According to r2SCAN+rVV10 shifted to the HSE06 gap, orthorhombic Y₂ZnTe₄ (Pnma) has a refractive index at long wavelengths of 2.79, an electronic permittivity of 7.79, a refractive index at 589 nm of 3.26, a birefringence at long wavelengths of 0.007, a birefringence at 589 nm of 0.050 and an onset of direct absorption at 1 per μm of 2.28 eV. At the r²SCAN level, orthorhombic Gd₂WO₆ (P2₁2₁2₁) shows an electrons per atom (filled shells, O 2p) of 4.9 and a band centre from the valence band top (filled shells, O 2p) of -2.03 eV. According to HSE, cubic MgZnCo₄S₈ (F4̄3m) (biaxially strained by -1% in the (111) plane) has a volume of 15.9 Å³/atom. According to r²SCAN, ZrMnGe2 (P4/nmm) has a colour CIELAB (L*) of 78, a colour CIELAB (a*) of 3, a colour CIELAB (b*) of 3 and a colour CIELAB (C*) of 4. According to r²SCAN, tetragonal SrIrPdGa₂ (I4̄m2) has a resistivity at 300 K of 22.5 μΩ cm. At the r²SCAN level, orthorhombic ordered Ba₁.₅Ca₀.₅Sn (Ibam) shows an energy above hull of 58 meV/atom, a cohesive energy of 3.19 eV/atom, a density of 4.44 g/cm³ and a formation energy with spin-orbit coupling of -0.741 eV/atom. According to HSE06 + spin-orbit coupling, p-type conduction in monoclinic K₂Sn₂S₅ (C2/c) has a highest power factor over relaxation time (300 K) of 9.6 ×10¹⁰ W/(m K² s) and a highest power factor over relaxation time (600 K) of 19 ×10¹⁰ W/(m K² s). At the r2SCAN+rVV10 level, Ta2CSb2 (R-3m) shows a field gradient's asymmetry (Sb) of 0.00, a quadrupole coupling size (Sb) of 434 MHz and a highest NQR line (Sb) of 130 MHz. At the r²SCAN level, tetragonal Zr₄TaC₄ (I4/m) (remark: metallic, and in good metals electrons carry most of the heat) shows a bulk over shear modulus of 1.58, a longitudinal sound speed of 6.92 km/s, a transverse sound speed of 4.06 km/s, a mean sound speed of 4.50 km/s, a Debye temperature of 555 K and a minimum lattice thermal conductivity of 1.4 W/(m K). At the r2SCAN+SOC level, rhombohedral La₂PtSe (R3̄m) shows a formation energy of -1.71 eV/atom. According to r2SCAN+U, cubic NaTl₂MoF₆ (Fm3̄m) has a mean spins with what they induce (Mo) of 3 μB. At the HSE level, monoclinic Co₄AmO₈ (C2/m) shows a sizes of the largest moments within atomic spheres (Am) of 4.79 μB.